With DFT (r2SCAN), we obtain for Rb4BaU3O12 (Im-3m) an electrons per atom (filled shells, Rb 4p) of 5.9, a band centre from the valence band top (filled shells, Rb 4p) of -9.33 eV, an electrons per atom (filled shells, Ba 5p) of 5.9, a band centre from the valence band top (filled shells, Ba 5p) of -10.33 eV, an electrons per atom (filled shells, U 6d) of 1.8 and a band centre from the valence band top (filled shells, U 6d) of -3.02 eV. Calculations on Si on Hf's site next to Ti on Hf's site in HfSiO4 (I41/amd) with DFT (r2SCAN) (remark: Si_Hf–Ti_Hf(-4) may not be converged) yield a binding energy (positive if they attract) (Si_Hf(-2) + Ti_Hf(-2) → Si_Hf–Ti_Hf(-4)) of -0.49 eV. With DFT (r2SCAN), we obtain for Cu2TiS3 (C2/m) a shear modulus of 30.3 GPa, a Young's modulus of 78.8 GPa, a Poisson ratio of 0.30, a density of 4.38 g/cm³, a hydrostatic bulk modulus of 59.4 GPa and a universal anisotropy index of 0.79. Calculations on ZnWN2 (P6_3mc) with DFT (r2SCAN) yield a states at Fermi level with spin-orbit coupling of 0.014 per eV per atom and a cohesive energy with spin-orbit coupling of 5.08 eV/atom. With r2SCAN+U, we obtain for BiCoPtO6 (P-31c) an interband ε2 (3 eV) of 4.1 and an interband ε2 (5 eV) of 7.3. Calculations on Ba2AlGeP (P2_1/m) with r2SCAN+rVV10 yield a rms displacement along one axis at 0 K (Ba) of 0.043 Å, a rms displacement along one axis at 0 K (Al) of 0.056 Å, a rms displacement along one axis at 0 K (Ge) of 0.050 Å and a rms displacement along one axis at 0 K (P) of 0.055 Å. Calculations on CoTaSi amorphous alloy (atomic ratio Co:Ta:Si = 71:18:11) with DFT (r2SCAN) (remark: a learned potential made the glass) yield a harmonic heat capacity (100 K) of 0.178 J/(g K), a harmonic heat capacity (150 K) of 0.236 J/(g K), a harmonic heat capacity (200 K) of 0.267 J/(g K), a harmonic heat capacity (250 K) of 0.284 J/(g K), a harmonic heat capacity (300 K) of 0.294 J/(g K) and a harmonic heat capacity (400 K) of 0.305 J/(g K). Calculations on ilmenite-type zinc metasilicate (R-3) (at 600 kelvin) with DFT (r2SCAN) yield a frequency below which heat is carried in 100 nm grains (50%) of 112 cm-1 and a frequency below which heat is carried in 100 nm grains (90%) of 529 cm-1. Calculations on the Re_Ge defect in Ge2N2O (Cmc2_1) (with 25% rhenium) with vdW-DF-C09 yield a net spin moment of the cell of 0.996 μB and a largest spin moment on one atom of 0.654 μB. Calculations on La2MgIr3Ga4 (P-4m2) with DFT (r2SCAN) yield a nearest neighbours (Ir–Ga) of 2.54 Å, a nearest neighbours (Mg–Ga) of 2.61 Å and a nearest neighbours (La–Ir) of 3.20 Å. With HSE06+D3(BJ), we obtain for HfSnSe2Te2 (Pm) a volume of 27 Å³/atom. Calculations on BaAu4In2 (I4/mmm) with DFT (r2SCAN) yield a colour CIELAB (L*) of 86, a colour CIELAB (a*) of 0.00, a colour CIELAB (b*) of 4 and a colour CIELAB (C*) of 4.